We ran r2SCAN on TiMnRhIr [F-43m] and found that its site moments (Ti) is 0.07 μB, its site moments (Mn) is 3.95 μB, its site moments (Rh) is 0.54 μB and its site moments (Ir) is 0.36 μB.
When CoLa2N3 [Immm] is calculated with r2SCAN, the site moments (Co) is 1.53 μB.
When MnCo3La4O12 [P-1] is calculated with r2SCAN+U, the energy above hull is 3 meV/atom and the density is 6.94 g/cm³.
When HfAgCl6 [C2/m] is calculated with r2SCAN+rVV10, the hole mass (at 10° from [10−1]) is 3.7 m_e, the hole mass (along b) is 4.7 m_e and the hole mass (at 14° from [101]) is 11 m_e.